Simulation summary

LuNiGa4 intermetallic [Cmcm], (100) facet, terminated by LuNiGa4 over LuNiGa4 by r2SCAN -> scalar surface stress ½ Tr f (positive if tensile) 2.5 N/m
Sr2AgZn7 intermetallic [P-4m2], (112) facet, terminated by 2 Zn over Sr2AgZn3 by r2SCAN -> scalar surface stress ½ Tr f (positive if tensile) 0.4 N/m
MnSnSb2O8 [Cmmm], (010) facet, terminated by 2 O over MnSnSb2O4 by r2SCAN -> scalar surface stress ½ Tr f (positive if tensile) 1.6 N/m
B1 neodymium phosphide, (110) facet, terminated by NdP over NdP by r2SCAN -> scalar surface stress ½ Tr f (positive if tensile) 1.0 N/m
Fe2AlO4 spinel [Fd-3m], (111) facet, terminated by half a plane of Fe over Al by r2SCAN -> scalar surface stress ½ Tr f (positive if tensile) -3.4 N/m
Ti3O5 (trititanium pentoxide) [C2/m], (010) facet, terminated by Ti3O5 over Ti3O5 by r2SCAN+U -> scalar surface stress ½ Tr f (positive if tensile) 1.2 N/m
CrRh2Te4 [C2/m], (20-1) surface, ending in Te over Rh by r2SCAN -> scalar surface stress ½ Tr f (positive if tensile) 0.9 N/m
Zr5GeSb3 [P63/mcm], (10-11) facet, terminated by half a plane of Zr2Ge over Sb by r2SCAN -> scalar surface stress ½ Tr f (positive if tensile) 1.6 N/m
Sc4IrZnGa2 [R-3m], (10-11) surface, ending in half a plane of Zn over Sc by r2SCAN -> scalar surface stress ½ Tr f (positive if tensile) 1.2 N/m
PdH [Fm-3m], (100) surface, ending in PdH over PdH by r2SCAN -> scalar surface stress ½ Tr f (positive if tensile) 3.0 N/m
CsB9H14 (cesium tetradecahydrononaborate) [P-1], (010) facet, terminated by H over BH2 by r2SCAN -> scalar surface stress ½ Tr f (positive if tensile) 0.0 N/m
ErHg3 intermetallic [P63/mmc], (10-10) facet, terminated by 2 Hg over ErHg by r2SCAN -> scalar surface stress ½ Tr f (positive if tensile) 1.3 N/m
bismuth magnesium oxide Bi2MgO4 [C2/m], (20-1) facet, terminated by Bi over O by r2SCAN -> scalar surface stress ½ Tr f (positive if tensile) -0.4 N/m
rubidium silver telluride RbAg3Te2 [C2/m], (111) facet, terminated by Ag over Te by r2SCAN+rVV10 -> scalar surface stress ½ Tr f (positive if tensile) 0.2 N/m
Sr2Pd2In intermetallic [C2/c], (110) facet, terminated by half a plane of Sr over Pd by r2SCAN -> scalar surface stress ½ Tr f (positive if tensile) 0.9 N/m
Fe7Al2 intermetallic [P-3m1], (11-20) facet, terminated by Fe7Al2 over Fe7Al2 by r2SCAN -> scalar surface stress ½ Tr f (positive if tensile) 1.3 N/m
C10H8N14Zn [P-1], (001) facet, terminated by H over N by r2SCAN+rVV10 -> scalar surface stress ½ Tr f (positive if tensile) 0.1 N/m
uranium iron silicide UFeSi [Pnma], (100) facet, terminated by Si over Fe by r2SCAN -> scalar surface stress ½ Tr f (positive if tensile) 1.1 N/m
hafnium niobium oxide Hf3NbO [Pm-3m], (111) facet, terminated by half a plane of O over Hf3Nb by r2SCAN -> scalar surface stress ½ Tr f (positive if tensile) 2.0 N/m
silver mercury gallium sulfide AgHg2GaS4 [I-42m], (110) facet, terminated by half a plane of Hg over S by r2SCAN -> scalar surface stress ½ Tr f (positive if tensile) 0.3 N/m
spinel FeSc2S4, (110) facet, terminated by half a plane of ScS2 over FeScS2 by r2SCAN -> scalar surface stress ½ Tr f (positive if tensile) 0.5 N/m
palladium gold germanide Pd5AuGe [P4/mmm], (100) facet, terminated by half a plane of Pd2Au over Pd3Ge by r2SCAN -> scalar surface stress ½ Tr f (positive if tensile) 1.3 N/m
magnesium titanium nitride MgTiN2 [R-3m], (11-26) facet, terminated by N over MgTi by r2SCAN -> scalar surface stress ½ Tr f (positive if tensile) -0.1 N/m
NiSi2 [Fm-3m], (110) surface, ending in NiSi2 over NiSi2 by r2SCAN -> scalar surface stress ½ Tr f (positive if tensile) 3.9 N/m